DFT results

formula; symmetry; case; method; remark; result
inverse spinel Cd2SnO4; Imma; -; HISS; -; calculated minimum direct band gap 2.812 eV
Ruddlesden-Popper Sr2SnO4; I4/mmm, #139; -; PBEsol; -; V/N 14.8 A^3/atom
Hf3Ta2InGaSi; P2_1/m, #11; -; r2SCAN; -; "ρ_calc 12.26 g/cm^3; energy above the lowest-energy combination of other phases 37 meV per atom; crystal binding energy relative to isolated atoms 6.09 eV atom⁻¹; electronic DOS g(E_F) 0.38 per eV per atom"
YZnAsO; R-3m, #166; (11-20)-oriented surface, 5.9 Å film; PBEsol; -; surface ionization potential 4.28 eV
Gd3NbO7; P-1; -; r2SCAN; -; "electron effective mass at 2° from the c axis 0.94 m_e; effective mass of electrons (7° from the normal to the a–c plane) 2.7 m_e"
NdNi4Si; Cmmm, #65; -; r2SCAN; metallic, and in good metals electrons carry most of the heat; "ratio of bulk to shear moduli (K/G) 2.34; longitudinal wave speed c_L 5.53 km s⁻¹; shear sound velocity 2.89 km s⁻¹; average speed of sound 3.23 km s⁻¹; Debye characteristic temperature 401 K; minimum lattice thermal conductivity 1.1 W/(m·K)"
VPt2/InGaAs2(001) stack; -; -; r²SCAN with HSE06 band edges; this method failed its lab check; "electron Schottky barrier 0.10 eV; hole Schottky barrier 0.42 eV"
Ac3AgCo2O9; Cc, #9; -; r²SCAN+U; -; "distance to the convex hull 54 meV per atom; ρ_calc 9.11 g/cm^3; formation energy E_f calculated with spin–orbit coupling (SOC) -2.333 eV atom⁻¹"
CsRbTlBr3; P2_1/m, #11; -; r²SCAN+rVV10 shifted to the HSE06 gap; -; "n_b(589 nm) 1.80; RI at 589 nm (vibration direction 37° from a) 1.83; RI at 589 nm (24° from the c axis) 1.85"
Tl2Ta2(HP5O16)(PO4)2; P2_1/m, #11; -; r²SCAN with spin–orbit coupling; -; "spin-orbit-induced spin splitting in the valence band 0.00 meV; spin-splitting parameter α of the valence band 0.00 eV Å; conduction-band spin splitting Δ_c 0.00 meV; CB spin-splitting coefficient α 0.00 eV Å"
C9H10Cl2CuN2; P-1, #2; -; r²SCAN+rVV10; -; "distance to the convex hull 282 meV per atom; crystal binding energy relative to isolated atoms 4.64 eV atom⁻¹; ρ_calc 1.77 g/cm^3"
BaBeUS4; P2_1/m, #11; -; r2SCAN; -; "size of the Be NMR quadrupolar coupling C_Q 0.047 MHz; highest NQR transition frequency for Be 0.025 MHz"
Mg3ZnO4; P-43m, #215; -; PBEsol; -; "minimum optical phonon frequency ω_min at the Γ point (imaginary modes negative) 178.7 cm-1; average κ_L at 300 K 37.08 W/(m·K); Tr(κ_L)/3 at 300 K with zero isotopic mass variance 40.10 W/(m·K)"
NaBaPdF6; C2, #5; -; r²SCAN shifted to the HSE06 gap; -; "long-wavelength index of refraction 1.54; optical permittivity ε_opt 2.38; RI at 589 nm 1.57; long-wavelength refractive-index anisotropy 0.029; birefringence at 589 nm 0.028; Abbe no. 25"
Cs2EuCl5; Pnma, #62; -; r²SCAN+rVV10; -; "distance to the convex hull 12 meV per atom; crystal binding energy relative to isolated atoms 3.72 eV atom⁻¹; ρ_calc 3.67 g/cm^3"
NbIrP; P-62m, #189; on the lattice of ZrIrP; r2SCAN; doubtful; "phonon-limited basal-plane resistivity at 300 K 272.3 μΩ-cm; phonon-limited electrical resistivity ρ_c at 300 K 163.7 μΩ-cm; electron-phonon interaction constant lambda 0.837; electron mean free path at 300 K 1.770 nm"
Be2TeO; Cm, #8; -; r2SCAN; -; bulk modulus B_0 54 GPa
Li3PaSn2S6; C2/m; -; r2SCAN; -; "distance to the convex hull 48 meV per atom; crystal binding energy relative to isolated atoms 4.19 eV atom⁻¹; ρ_calc 4.34 g/cm^3; formation energy E_f calculated with spin–orbit coupling (SOC) -1.244 eV atom⁻¹"
Zn2Ga8Al; C2/m; -; r2SCAN; -; "absorption cross section per unit volume of a small sphere in water from 400 to 700 nm 5.8 μm²/μm³; absorption cross section per unit volume of a small sphere in water from 700 to 1350 nm 2.2 μm²/μm³"
Mg2NF; I4_1/amd, #141; N antisite on the F site; r²SCAN with HSE06 band edges; -; "E(0/1−) - E_VBM 1.22 eV; E_CBM - E(0/1−) 2.38 eV; E(1−/2−) - E_VBM 2.12 eV; E_CBM - E(1−/2−) 1.48 eV"
Pb2TmSbO6; C2/m, #12; -; r2SCAN; -; "minimum antimony–oxygen bond distance d_min 1.98 angstrom; minimum thulium–oxygen bond distance d_min 2.19 angstrom; minimum lead–oxygen bond distance d_min 2.60 angstrom"
Ca2Fe(BO3)2; P-1, #2; -; r²SCAN+U; -; "bandgap pressure coefficient α_P -15.8 meV/GPa; calculated slope of E_g versus the natural logarithm of volume 1.70 eV; calculated rate of change of the minimum vertical gap with the natural logarithm of volume 1.76 eV; d ln M/d ln V 0.01; bulk modulus B 107 GPa"
Ba9As4S15; R3m, #160; -; r²SCAN+rVV10; -; "electron eff. mass (ab plane) 1.9 m_e; m_e* along c 0.90 m_e"
Fm-3m Al(100) on P-62m NaO(10-10); -; -; r²SCAN+rVV10 with HSE06 band edges; this method failed a lab check: a barrier's change between two metals on one substrate; "electron Schottky barrier 1.32 eV; hole Schottky barrier 2.65 eV"
LiTi3S6; P-3m1, #164; -; r²SCAN+rVV10; -; "F_vib(50 K) 45 meV per atom; F_vib(100 K) 43 meV per atom; F_vib(200 K) 31 meV per atom; F_vib(298 K) 10 meV per atom; F_vib(600 K) -95 meV per atom; F_vib(1000 K) -294 meV per atom"
antiperovskite Sr3SnO; -; -0.8% uniaxial strain along [001]; HSE06; -; "elastic strain energy 0.582 meV per atom; longitudinal stress in uniaxial tension (+) or compression (−) -0.993 GPa"
La2Ni4AuP3; P-4m2, #115; -; r2SCAN; -; "absorption cross section per unit volume of a small sphere in water from 400 to 700 nm 17 μm²/μm³; absorption cross section per unit volume of a small sphere in water from 700 to 1350 nm 6.5 μm²/μm³"
Sr2Au3InAl4; P-4m2; -; r2SCAN; -; "Sr 4d partial density of states at the Fermi level per eV per Sr atom 0.53; Au 5d partial density of states at the Fermi level per eV per Au atom 0.089; In 5s partial density of states at the Fermi level per eV per In atom 0.043; In 5p partial density of states at the Fermi level per eV per In atom 0.27; Al 3p partial density of states at the Fermi level per eV per Al atom 0.48"
Zr6AuBi; Pm-3, #200; (100)-oriented surface, a half layer of Zr termination above Zr2Au and, on the other side, a half layer of Zr termination above Zr2Bi; r2SCAN; -; "mean surface energy γ 1.68 J/m^2; average tensile surface stress (τ_11 + τ_22)/2 1.6 N/m"
AgP3Se6; C2, #5; -; HSE06 with spin–orbit coupling; -; number density of carriers of each sign without doping at 900 K 1.6e+16 per cm³
Ga5P3Se3; Pmm2, #25; -; HSE06 with spin-orbit coupling where it matters, over all directions; -; electron effective mass m* 0.23 m_e
BiCm3Ru4O14; C2, #5; -; r2SCAN; -; "distance to the convex hull 10 meV per atom; crystal binding energy relative to isolated atoms 5.59 eV atom⁻¹; ρ_calc 9.47 g/cm^3; total moment μ_tot 0.00 μB per formula unit; formation energy E_f calculated with spin–orbit coupling (SOC) -1.987 eV atom⁻¹"